Simulation summary

## CdB2H8 in #102, n-type conduction
HSE06+SOC results
thermopower S with 1e+18 carriers/cm³ at room temperature: -384 μV/K
thermopower S with 1e+19 carriers/cm³ at room temperature: -195 μV/K
thermopower S with 1e+20 carriers/cm³ at room temperature: -65 μV/K

## BiAsSe3 in #160, n-type conduction
r2SCAN+SOC results
remark: The undoped crystal's own electrons and holes change the coefficient by 10 μV/K or more up to 10¹⁸ per cm³ at 600 K and up to 10¹⁹ at 900 K, and the second set's often at heavier doping and lower temperature too. Those values hang on the gap, and on giving electrons and holes the same relaxation time. r2SCAN usually makes a gap too narrow. HSE06 gives these bands a gap of 0.46 eV
thermopower S with 1e+18 carriers/cm³ at room temperature: -313 μV/K
thermopower S with 1e+19 carriers/cm³ at room temperature: -138 μV/K
thermopower S with 1e+20 carriers/cm³ at room temperature: -61 μV/K

## CuAu-ordered AlGaAs2 in #115, holes
HSE06+SOC results
thermopower S with 1e+18 carriers/cm³ at room temperature: 464 μV/K
thermopower S with 1e+19 carriers/cm³ at room temperature: 272 μV/K
thermopower S with 1e+20 carriers/cm³ at room temperature: 115 μV/K
thermopower S with 1e+21 carriers/cm³ at room temperature: 42 μV/K

## Ta2Ni3S8 in Pbam, electrons
r2SCAN+SOC results
remark: The undoped crystal's own electrons and holes change the coefficient by 10 μV/K or more up to 10¹⁸ per cm³ at 600 K and up to 10¹⁹ at 900 K, and the second set's often at heavier doping and lower temperature too. Those values hang on the gap, and on giving electrons and holes the same relaxation time. r2SCAN usually makes a gap too narrow
thermopower S with 1e+18 carriers/cm³ at room temperature: -592 μV/K
thermopower S with 1e+19 carriers/cm³ at room temperature: -395 μV/K
thermopower S with 1e+20 carriers/cm³ at room temperature: -208 μV/K
thermopower S with 1e+21 carriers/cm³ at room temperature: -60 μV/K

## AlGaAg2S4 in #82, holes
r2SCAN+SOC results
thermopower S with 1e+18 carriers/cm³ at room temperature: 689 μV/K
thermopower S with 1e+19 carriers/cm³ at room temperature: 492 μV/K
thermopower S with 1e+20 carriers/cm³ at room temperature: 306 μV/K
thermopower S with 1e+21 carriers/cm³ at room temperature: 147 μV/K

## HgCu2GeSeS3 in #8, holes
HSE06+SOC results
thermopower S with 1e+18 carriers/cm³ at room temperature: 484 μV/K
thermopower S with 1e+19 carriers/cm³ at room temperature: 293 μV/K
thermopower S with 1e+20 carriers/cm³ at room temperature: 148 μV/K
thermopower S with 1e+21 carriers/cm³ at room temperature: 62 μV/K

## SnZnP14 in #62, holes
r2SCAN+SOC results
remark: The undoped crystal's own electrons and holes change the coefficient by 10 μV/K or more up to 10¹⁸ per cm³ at 900 K, and the second set's often at heavier doping and lower temperature too. Those values hang on the gap, and on giving electrons and holes the same relaxation time. r2SCAN usually makes a gap too narrow. In the DFT code and without spin-orbit coupling, HSE06 gives these bands a gap of 1.88 eV
thermopower S with 1e+18 carriers/cm³ at room temperature: 598 μV/K
thermopower S with 1e+19 carriers/cm³ at room temperature: 402 μV/K
thermopower S with 1e+20 carriers/cm³ at room temperature: 221 μV/K
thermopower S with 1e+21 carriers/cm³ at room temperature: 66 μV/K

## C4H8Li2O8 in #2, holes
HSE06+SOC results
thermopower S with 1e+18 carriers/cm³ at room temperature: 747 μV/K
thermopower S with 1e+19 carriers/cm³ at room temperature: 549 μV/K
thermopower S with 1e+20 carriers/cm³ at room temperature: 350 μV/K
thermopower S with 1e+21 carriers/cm³ at room temperature: 145 μV/K

## BiCsO2 in #15, n-type conduction
r2SCAN+SOC results
thermopower S with 1e+18 carriers/cm³ at room temperature: -574 μV/K
thermopower S with 1e+19 carriers/cm³ at room temperature: -376 μV/K
thermopower S with 1e+20 carriers/cm³ at room temperature: -190 μV/K
thermopower S with 1e+21 carriers/cm³ at room temperature: -60 μV/K

## PtNa2F6 in #150, n-type conduction
r2SCAN+SOC results
remark: The electrons are so heavy that they may hop rather than move in bands, which the calculation assumes
thermopower S with 1e+18 carriers/cm³ at room temperature: -859 μV/K
thermopower S with 1e+19 carriers/cm³ at room temperature: -660 μV/K
thermopower S with 1e+20 carriers/cm³ at room temperature: -462 μV/K
thermopower S with 1e+21 carriers/cm³ at room temperature: -262 μV/K

## Y4Hf3O12 in P-1, electrons
HSE06+SOC results
thermopower S with 1e+18 carriers/cm³ at room temperature: -524 μV/K
thermopower S with 1e+19 carriers/cm³ at room temperature: -330 μV/K
thermopower S with 1e+20 carriers/cm³ at room temperature: -165 μV/K
thermopower S with 1e+21 carriers/cm³ at room temperature: -60 μV/K

## Sc2Ba3F12 in #127, holes
r2SCAN+SOC results
remark: The holes are so heavy that they may hop rather than move in bands, which the calculation assumes
thermopower S with 1e+18 carriers/cm³ at room temperature: 712 μV/K
thermopower S with 1e+19 carriers/cm³ at room temperature: 514 μV/K
thermopower S with 1e+20 carriers/cm³ at room temperature: 319 μV/K
thermopower S with 1e+21 carriers/cm³ at room temperature: 144 μV/K

## YInSeS in P-6m2, holes
r2SCAN+SOC results
remark: The undoped crystal's own electrons and holes change the coefficient by 10 μV/K or more up to 10¹⁸ per cm³ at 900 K, and the second set's often at heavier doping and lower temperature too. Those values hang on the gap, and on giving electrons and holes the same relaxation time. r2SCAN usually makes a gap too narrow. HSE06 gives these bands a gap of 1.16 eV
thermopower S with 1e+18 carriers/cm³ at room temperature: 347 μV/K
thermopower S with 1e+19 carriers/cm³ at room temperature: 164 μV/K
thermopower S with 1e+20 carriers/cm³ at room temperature: 46 μV/K

## Ga2Ca3O6 in #139, n-type conduction
r2SCAN+SOC results
thermopower S with 1e+18 carriers/cm³ at room temperature: -396 μV/K
thermopower S with 1e+19 carriers/cm³ at room temperature: -207 μV/K
thermopower S with 1e+20 carriers/cm³ at room temperature: -72 μV/K

## Ba3SiO5 in #140, n-type conduction
r2SCAN+SOC results
thermopower S with 1e+18 carriers/cm³ at room temperature: -662 μV/K
thermopower S with 1e+19 carriers/cm³ at room temperature: -464 μV/K
thermopower S with 1e+20 carriers/cm³ at room temperature: -272 μV/K
thermopower S with 1e+21 carriers/cm³ at room temperature: -97 μV/K

## hexagonal WSi2, holes
HSE06+SOC results
thermopower S with 1e+18 carriers/cm³ at room temperature: 492 μV/K
thermopower S with 1e+19 carriers/cm³ at room temperature: 297 μV/K
thermopower S with 1e+20 carriers/cm³ at room temperature: 124 μV/K
thermopower S with 1e+21 carriers/cm³ at room temperature: 43 μV/K

## WY2Ba3O9 in #164, n-type conduction
r2SCAN+SOC results
thermopower S with 1e+18 carriers/cm³ at room temperature: -590 μV/K
thermopower S with 1e+19 carriers/cm³ at room temperature: -397 μV/K
thermopower S with 1e+20 carriers/cm³ at room temperature: -242 μV/K
thermopower S with 1e+21 carriers/cm³ at room temperature: -114 μV/K

## BeAg2GeS4 in #82, n-type conduction
HSE06+SOC results
thermopower S with 1e+18 carriers/cm³ at room temperature: -313 μV/K
thermopower S with 1e+19 carriers/cm³ at room temperature: -136 μV/K
thermopower S with 1e+20 carriers/cm³ at room temperature: -56 μV/K
thermopower S with 1e+21 carriers/cm³ at room temperature: -29 μV/K

## LaGeBO5 in #144, n-type conduction
r2SCAN+SOC results
thermopower S with 1e+18 carriers/cm³ at room temperature: -433 μV/K
thermopower S with 1e+19 carriers/cm³ at room temperature: -240 μV/K
thermopower S with 1e+20 carriers/cm³ at room temperature: -80 μV/K
thermopower S with 1e+21 carriers/cm³ at room temperature: 9 μV/K

## In2CdSe4 in #121, n-type conduction
HSE06+SOC results
thermopower S with 1e+18 carriers/cm³ at room temperature: -250 μV/K
thermopower S with 1e+19 carriers/cm³ at room temperature: -92 μV/K
thermopower S with 1e+20 carriers/cm³ at room temperature: -25 μV/K

## CdCrO4 in Cmcm, electrons
HSE06+SOC results
thermopower S with 1e+18 carriers/cm³ at room temperature: -651 μV/K
thermopower S with 1e+19 carriers/cm³ at room temperature: -453 μV/K
thermopower S with 1e+20 carriers/cm³ at room temperature: -259 μV/K
thermopower S with 1e+21 carriers/cm³ at room temperature: -106 μV/K

## AlZr3C2 MAX phase, holes
r2SCAN+SOC results
remark: The undoped crystal's own electrons and holes change the coefficient by 10 μV/K or more up to 10²¹ per cm³ at 300 K, up to 10²¹ at 600 K and up to 10²¹ at 900 K, and the second set's often at heavier doping and lower temperature too. Those values hang on the overlap, and on giving electrons and holes the same relaxation time. r2SCAN can close a real gap. HSE06 gives these bands no gap
thermopower S with 1e+18 carriers/cm³ at room temperature: 7 μV/K
thermopower S with 1e+19 carriers/cm³ at room temperature: 7 μV/K
thermopower S with 1e+20 carriers/cm³ at room temperature: 7 μV/K
thermopower S with 1e+21 carriers/cm³ at room temperature: 8 μV/K

## Ba2InGaO5 in Imma, holes
r2SCAN+SOC results
thermopower S with 1e+18 carriers/cm³ at room temperature: 534 μV/K
thermopower S with 1e+19 carriers/cm³ at room temperature: 336 μV/K
thermopower S with 1e+20 carriers/cm³ at room temperature: 140 μV/K
thermopower S with 1e+21 carriers/cm³ at room temperature: 20 μV/K

## GaInN2 in #122, n-type conduction
HSE06+SOC results
thermopower S with 1e+18 carriers/cm³ at room temperature: -233 μV/K
thermopower S with 1e+19 carriers/cm³ at room temperature: -82 μV/K
thermopower S with 1e+20 carriers/cm³ at room temperature: -23 μV/K

## Mg5BaSb4 in #164, holes
HSE06+SOC results
thermopower S with 1e+18 carriers/cm³ at room temperature: 354 μV/K
thermopower S with 1e+19 carriers/cm³ at room temperature: 175 μV/K
thermopower S with 1e+20 carriers/cm³ at room temperature: 73 μV/K
thermopower S with 1e+21 carriers/cm³ at room temperature: 18 μV/K

## AlGa3O6 in #148, n-type conduction
r2SCAN+SOC results
thermopower S with 1e+18 carriers/cm³ at room temperature: -337 μV/K
thermopower S with 1e+19 carriers/cm³ at room temperature: -155 μV/K
thermopower S with 1e+20 carriers/cm³ at room temperature: -43 μV/K

## YSb3S6 in P21/m, electrons
r2SCAN+SOC results
remark: The undoped crystal's own electrons and holes change the coefficient by 10 μV/K or more up to 10¹⁸ per cm³ at 900 K, and the second set's often at heavier doping and lower temperature too. Those values hang on the gap, and on giving electrons and holes the same relaxation time. r2SCAN usually makes a gap too narrow. HSE06 gives these bands a gap of 1.49 eV
thermopower S with 1e+18 carriers/cm³ at room temperature: -491 μV/K
thermopower S with 1e+19 carriers/cm³ at room temperature: -294 μV/K
thermopower S with 1e+20 carriers/cm³ at room temperature: -106 μV/K
thermopower S with 1e+21 carriers/cm³ at room temperature: -18 μV/K

## alpha-NaFeO2-type HfSrN2 in #166, n-type conduction
r2SCAN+SOC results
remark: The undoped crystal's own electrons and holes change the coefficient by 10 μV/K or more up to 10¹⁸ per cm³ at 600 K and up to 10¹⁹ at 900 K, and the second set's often at heavier doping and lower temperature too. Those values hang on the gap, and on giving electrons and holes the same relaxation time. r2SCAN usually makes a gap too narrow. HSE06 gives these bands a gap of 1.13 eV
thermopower S with 1e+18 carriers/cm³ at room temperature: -458 μV/K
thermopower S with 1e+19 carriers/cm³ at room temperature: -264 μV/K
thermopower S with 1e+20 carriers/cm³ at room temperature: -100 μV/K
thermopower S with 1e+21 carriers/cm³ at room temperature: -25 μV/K

## K2PtC6N6 in #162, holes
HSE06+SOC results
remark: The holes are so heavy that they may hop rather than move in bands, which the calculation assumes
thermopower S with 1e+18 carriers/cm³ at room temperature: 746 μV/K
thermopower S with 1e+19 carriers/cm³ at room temperature: 548 μV/K
thermopower S with 1e+20 carriers/cm³ at room temperature: 348 μV/K
thermopower S with 1e+21 carriers/cm³ at room temperature: 141 μV/K

## CaSr3Te4 in #65, holes
HSE06+SOC results
thermopower S with 1e+18 carriers/cm³ at room temperature: 454 μV/K
thermopower S with 1e+19 carriers/cm³ at room temperature: 260 μV/K
thermopower S with 1e+20 carriers/cm³ at room temperature: 97 μV/K
thermopower S with 1e+21 carriers/cm³ at room temperature: 27 μV/K

## InNi3N in #221, holes
r2SCAN+SOC results
remark: The undoped crystal's own electrons and holes change the coefficient by 10 μV/K or more up to 10²¹ per cm³ at 300 K, up to 10²¹ at 600 K and up to 10²¹ at 900 K, and the second set's often at heavier doping and lower temperature too. Those values hang on the overlap, and on giving electrons and holes the same relaxation time. r2SCAN can close a real gap. HSE06 gives these bands no gap
thermopower S with 1e+18 carriers/cm³ at room temperature: 8 μV/K
thermopower S with 1e+19 carriers/cm³ at room temperature: 8 μV/K
thermopower S with 1e+20 carriers/cm³ at room temperature: 9 μV/K
thermopower S with 1e+21 carriers/cm³ at room temperature: 9 μV/K

## Al4ThC4 in #87, n-type conduction
HSE06+SOC results
thermopower S with 1e+18 carriers/cm³ at room temperature: -522 μV/K
thermopower S with 1e+19 carriers/cm³ at room temperature: -328 μV/K
thermopower S with 1e+20 carriers/cm³ at room temperature: -148 μV/K
thermopower S with 1e+21 carriers/cm³ at room temperature: -25 μV/K